Ga$_{9}$ZnSc$_{2}$ (P4/mmm); r2SCAN; energy above hull 83 meV/atom; cohesive energy 3.19 eV/atom; states at Fermi level 0.41 per eV per atom; unenhanced Sommerfeld coefficient 11.8 mJ/(mol K²); density 6.39 g/cm³
Al$_{5}$Ir$_{6}$Zr (Cmmm); r2SCAN; energy above hull 51 meV/atom; cohesive energy 6.52 eV/atom; states at Fermi level 0.24 per eV per atom; unenhanced Sommerfeld coefficient 6.8 mJ/(mol K²); density 13.38 g/cm³; formation energy with spin-orbit coupling -0.961 eV/atom
ordered Ba$_{0.5}$Sr$_{0.5}$La (P4mm); r2SCAN; energy above hull 81 meV/atom; cohesive energy 2.85 eV/atom; states at Fermi level 0.94 per eV per atom; unenhanced Sommerfeld coefficient 4.46 mJ/(mol K²); density 4.35 g/cm³
ZnPd$_{2}$Mg$_{3}$Y$_{3}$ (P$\bar{6}$2m); r2SCAN; energy above hull 15 meV/atom; cohesive energy 3.57 eV/atom; states at Fermi level 0.77 per eV per atom; unenhanced Sommerfeld coefficient 16.38 mJ/(mol K²); density 5.21 g/cm³
Ir$_{9}$NiTi$_{2}$ (P4/mmm); r2SCAN; energy above hull 45 meV/atom; cohesive energy 7.00 eV/atom; states at Fermi level 0.89 per eV per atom; unenhanced Sommerfeld coefficient 25.1 mJ/(mol K²); density 18.61 g/cm³; formation energy with spin-orbit coupling -0.490 eV/atom
Zr$_{5}$SiSb$_{2}$ (I4/mcm); r2SCAN; energy above hull 0.0 meV/atom; cohesive energy 5.64 eV/atom; states at Fermi level 0.58 per eV per atom; unenhanced Sommerfeld coefficient 10.96 mJ/(mol K²); density 7.20 g/cm³; formation energy with spin-orbit coupling -0.864 eV/atom
Ta2Nb2C3 (C2/m); r2SCAN; energy above hull 31 meV/atom; cohesive energy 8.05 eV/atom; states at Fermi level 0.39 per eV per atom; unenhanced Sommerfeld coefficient 6.37 mJ/(mol K²); density 11.1 g/cm³; formation energy with spin-orbit coupling -0.675 eV/atom
ZnIrZr$_{6}$ (R$\bar{3}$); r2SCAN; energy above hull 80 meV/atom; cohesive energy 5.63 eV/atom; states at Fermi level 1.06 per eV per atom; unenhanced Sommerfeld coefficient 20.00 mJ/(mol K²); density 8.16 g/cm³; formation energy with spin-orbit coupling -0.289 eV/atom
Pd3CrSe4 (P-43m); r2SCAN; energy above hull 207 meV/atom; cohesive energy 3.54 eV/atom; states at Fermi level 0.79 per eV per atom; unenhanced Sommerfeld coefficient 14.96 mJ/(mol K²); density 5.86 g/cm³
Zn$_{5}$AgNi$_{2}$Mg$_{2}$ (P4/mbm); r2SCAN; energy above hull 72 meV/atom; cohesive energy 2.45 eV/atom; states at Fermi level 0.38 per eV per atom; unenhanced Sommerfeld coefficient 8.9 mJ/(mol K²); density 6.76 g/cm³
AuFeTe$_{4}$ (C2/m); r2SCAN+rVV10; energy above hull 53 meV/atom; cohesive energy 3.16 eV/atom; states at Fermi level 0.48 per eV per atom; unenhanced Sommerfeld coefficient 6.84 mJ/(mol K²); density 8.29 g/cm³; formation energy with spin-orbit coupling -0.032 eV/atom
AlCu$_{3}$Sc$_{2}$ (P6$_{3}$/mmc); r2SCAN; energy above hull 2 meV/atom; cohesive energy 4.27 eV/atom; states at Fermi level 0.60 per eV per atom; unenhanced Sommerfeld coefficient 8.52 mJ/(mol K²); density 5.52 g/cm³